crystal	functional	work of separation [J/m²]	shortest distance across [Å]	interface dipole [eV]
InGaO3(11-20) (P63/mmc) on top of Cu2ZnGeTe4(100) (I-4)	r2SCAN+rVV10	0.63	1.98	-0.24